We ran DFT-r2SCAN on RhNi₂Mg₃ (P3̄m1, #164) and found that its elastic constant (C11) is 204 GPa, its elastic constant (C12) is 66.8 GPa, its elastic constant (C13) is 55.3 GPa, its elastic constant (C33) is 218 GPa, its elastic constant (C44) is 55.6 GPa and its elastic constant (C14) is -16.8 GPa.